composition, source, Sommerfeld coefficient [mJ/(mol K²)]
"YbBiPt (F-43m, MgAgAs type)", experimental, 8001
"LaN (Fm-3m, B1)", experimental, 3.5
Zr5Si3, experimental, 23.36
PbMo6S8 (Chevrel), experimental, 105
YB4 (tetragonal), experimental, 1.45
"V0.75Ti0.25 (Im-3m, bcc, normal state)", experimental, 10.6
CePtSi2, experimental, 600
UPd2Al3 (approximate), experimental, 139.8